Computed values

NiO<sub>4</sub>Os (#65) was studied in r2SCAN, where its heat of formation equals -1.2 eV per atom.
Within r²SCAN+rVV10, C<sub>24</sub>H<sub>12</sub>B<sub>2</sub>N<sub>4</sub>O<sub>4</sub> (#2) is found to have a heat of formation of -0.1 eV per atom.
O<sub>6</sub>Sn<sub>2</sub>Zr (#162) was studied in r2SCAN, where its heat of formation equals -2.4 eV per atom.
Within r2SCAN, Nb<sub>3</sub>S<sub>4</sub> (#176) is found to have a heat of formation of -1.3 eV per atom.
V6MnCo (Pm-3) was studied in SevenNet-l3i5 (machine-learned potential), where its heat of formation equals -0.2 eV per atom.
CaF<sub>2</sub> (calcium fluoride) (#58) was studied in AM05 (remark: doubtful: it includes the strain energy of another functional's geometry), where its heat of formation equals -3.8 eV per atom. Measurements on CaF2 (fluorite, Fm-3m) find a formation enthalpy of -1219.6 kJ/mol (298 K).
AlLaO<sub>8</sub>Ta<sub>2</sub> (#44) was studied in r²SCAN+D3(BJ), where its heat of formation equals -3.2 eV per atom.
Within r2SCAN, HK<sub>3</sub>Te (#221) is found to have a heat of formation of -0.9 eV per atom.
K<sub>2</sub>S<sub>4</sub>ScY (#10) was studied in r2SCAN, where its heat of formation equals -2.1 eV per atom.
O<sub>6</sub>V<sub>2</sub>W (#136) was studied in r²SCAN+U, where its heat of formation equals -2.4 eV per atom.
Within optB88-vdW, BiLaNa<sub>2</sub>S<sub>3</sub>Se (#6) is found to have a heat of formation of -1.5 eV per atom.
YCu3P (P4mm) was studied in PET-OMat-S (machine-learned potential), where its heat of formation equals -0.5 eV per atom.
Within PET-OMat-S (machine-learned potential), MgCdGe2BiAs3 (P1) is found to have a heat of formation of -0.1 eV per atom.
Within r2SCAN, AlAu<sub>6</sub>Mn<sub>2</sub> (#136) is found to have a heat of formation of -0.3 eV per atom.
FePd<sub>4</sub>Pt<sub>3</sub> (#59) was studied in r2SCAN, where its heat of formation equals -0.1 eV per atom.
Within SevenNet-0 (machine-learned potential), HfNI (hafnium nitride iodide) (#129) (remark: doubtful: it includes the strain energy of another functional's geometry) is found to have a heat of formation of -1.5 eV per atom.